First-principles data

Crystal & Symmetry & System & Functional & Remark & Result & experiment \\
\hline
Ti$_{2}$Ni & I4/mmm & +1.2% equibiaxial strain in (001) & PET-OMAD-S (machine-learned potential) & - & min. optical phonon freq. at Γ (imag. as negative) 179.5 cm^-1 & - \\
Dion–Jacobson CsBa$_{2}$Nb$_{3}$O$_{10}$ & - & holes & r2SCAN with spin–orbit coupling & - & maximum PF/τ at 300 K with a Seebeck coefficient of at least 100 μV/K in magnitude 8.0 ×10¹⁰ W/(m K² s) & - \\
Rh & R$\bar{3}$m & - & r2SCAN & - & bulk modulus 282 GPa & Rh (Fm-3m): bulk modulus = 266.5 GPa (300 K) \\
Ca$_{3}$In$_{2}$Al & Cmmm & - & PET-MAD-S 1.6 (machine-learned potential) & - & atomic volume 27.4 Å^3/atom & - \\
Co$_{0.25}$Ni$_{0.75}$Ta$_{2}$O$_{6}$ & P4$_{2}$/mnm & randomly mixed alloy & r2SCAN+U & - & atomic volume 11.4 Å^3/atom & - \\
Ni$_{9}$Al$_{2}$Sn & P4/mmm & - & r2SCAN & - & volume-normalised absorption cross-section of a small spherical particle in water over 400–700 nm 19 μm²/μm³; volume-normalised absorption cross-section of a small spherical particle in water over 700–1350 nm 2.9 μm²/μm³ & - \\
ordered Hf$_{0.5}$Ti$_{0.5}$AgGe$_{2}$ & P4mm & - & r2SCAN & - & interband contribution to ε$_{2}$ at 0.5 eV 43; interband contribution to ε$_{2}$ at 0.75 eV 46; interband contribution to ε$_{2}$ at 1 eV 47; interband contribution to ε$_{2}$ at 1.25 eV 38; interband contribution to ε$_{2}$ at 1.5 eV 35; interband contribution to ε$_{2}$ at 2 eV 26 & - \\
SrAl2Sb2 & R-3m & holes & r2SCAN with spin–orbit coupling & The undoped crystal's own electrons and holes change the coefficient by 10 μV/K or more up to 10¹⁸ per cm³ at 300 K, up to 10¹⁹ at 600 K and up to 10¹⁹ at 900 K, and the second set's often at heavier doping and lower temperature too. Those values, of which some even have their sign reversed, hang on the gap, and on giving electrons and holes the same relaxation time. r2SCAN usually makes a gap too narrow. HSE06 gives these bands a gap of 0.29 eV & S (900 K, doping 1e+18 cm⁻³) -48 uV/K; S (900 K, doping 1e+20 cm⁻³) 97 uV/K & - \\
interface between CoSr and amorphous ZrO$_{2}$ & - & - & r2SCAN with HSE06 band edges & a learned potential made the glass; doubtful & E$_{F}$ − E$_{v}$ at the interface 4.381 eV & - \\
Ca$_{5}$Sn$_{2}$N$_{6}$ & C2/m & - & r2SCAN & - & dE_g/dP 23.9 meV/GPa; computed band gap volume deformation potential -1.92 eV; computed rate of change of the minimum vertical gap with the natural logarithm of volume -1.92 eV; B 80.4 GPa & - \\
Sc2Ir3Al & P63/mmc & - & r2SCAN & - & unscreened Drude plasma energy 2.73 eV; smallest principal Drude plasma energy ħω_p 2.54 eV; lowest plasmon energy 18.60 eV; quasi-static Q$_{LSPR}$ (−ε$_{1}$/ε$_{2}$) at 633 nm 0.01; opaque-surface solar absorptance α$_{sol}$ 41 %; luminous transmittance of a 10 nm thick film 24 % & - \\
Fe4GeO8 & R3m & - & r2SCAN+U & - & modulus of rigidity (G) 18 GPa; Young's modulus 48 GPa & - \\